Simulation summary

rVV10 predicts that Pt1 S1 Se5 Sn2 (P3m1, #156) (under 2 GPa) (remark: without LO-TO splitting) has a highest Γ-point phonon frequency of 281 1/cm.